Within r2SCAN+D3(BJ)-ATM, Sb₂O₂Te (I4/mmm) is found to have a unit cell volume (Z = 2) of 184.3 Å³ and a volume per atom of 18.43 Å³.
MoVCrO₆ (P4₂nm) was studied in r2SCAN, where its unit cell volume equals 184.9 Å³, its number of formula units Z equals 2 and its volume per atom equals 10.27 Å³.
Mn₃ScP₃ (R3m) was studied in r2SCAN+rVV10, where its unit cell volume (hexagonal axes) equals 352.2 Å³ and its number of formula units Z equals 3.
NiTa (P4/mmm) was studied in optB88-vdW, where its unit cell volume (2 atoms) equals 28.63 Å³.
Within r2SCAN, TaBiRb₂O₆ (Fm-3m) is found to have a cell volume (40 atoms) of 558.0 Å³.
GeAl2HfO6 (P4/mmm) was studied in MACE-MPA-0 (machine-learned potential), where its conventional cell volume equals 99.83 Å³ and its number of atoms in the cell equals 10.
Within r2SCAN+rVV10, ThTe₃ (P2₁/m) is found to have a unit cell volume of 285.7 Å³ and a number of atoms in the cell of 8.
hP12-WB₂ (P6₃/mmc) was studied in HSE06+D3, where its unit cell volume (12 atoms) equals 105.7 Å³ and its volume per atom equals 8.810 Å³.
Within r2SCAN, brezinaite (Cr₃S₄) (C2/m) is found to have a cell volume of 234.2 Å³ and a number of atoms in the cell of 14.
OsO₂ (P4₂/mnm) was studied in r2SCAN+SOC, where its unit cell volume (6 atoms) equals 64.03 Å³.
Nb₃S (Pm-3n) was studied in r2SCAN+SOC, where its cell volume (Z = 2) equals 129.1 Å³ and its volume per atom equals 16.14 Å³.
AlNb₂LuC₂ (P6₃/mmc) was studied in r2SCAN, where its unit-cell volume equals 174.5 Å³, its number of formula units Z equals 2 and its volume per atom equals 14.54 Å³.
β-Sn (I41/amd) was studied in revTPSS, where its cell volume equals 106.3 Å³ and its number of atoms in the cell equals 4.
Within MACE-MPA-0 (machine-learned potential), NaH2AlCO5 (Imma) is found to have a unit cell volume of 407.3 Å³ and a number of atoms in the cell of 40.
TcCuF₆ (P-1) was studied in r2SCAN, where its cell volume (Z = 1) equals 100.2 Å³ and its volume per atom equals 12.52 Å³.
Within r2SCAN, ordered Cd₀.₆Hg₀.₄Se₀.₈Te₀.₂ (R3m) is found to have a cell volume (hexagonal axes, 30 atoms) of 909.8 Å³.
Within r2SCAN+U, monoclinic wolframite-type WCuO₄ is found to have a cell volume of 130.9 Å³ and a number of formula units Z of 2.
BaSbO3 (R-3) was studied in HSE06, where its conventional cell volume (hexagonal axes) equals 454.4 Å³ and its number of atoms in the cell equals 30.
Al₂Rh₂Ba (I4/mmm) was studied in PBEsol, where its cell volume V (10 atoms) equals 194.5 Å³.
Within PBE, ZrSiO4 (Pmc21) is found to have a unit cell volume of 211.1 Å³, a number of formula units Z of 2 and a volume per atom of 17.59 Å³.
Within PBEsol, SnPbSSe (Cm) is found to have a volume of the unit cell (Z = 4) of 409.5 Å³.
ZnTe was studied in LDA, where its cell volume V (Z = 4) equals 218.7 Å³ and its volume per atom equals 27.34 Å³.
Ni₃Pd (I4/mmm) was studied in HSE06, where its cell volume equals 199.0 Å³ and its number of atoms in the cell equals 16.
Within B3LYP, Ga4AsPSb2 (I-4) is found to have a volume of the unit cell of 418.6 Å³ and a number of atoms in the cell of 16.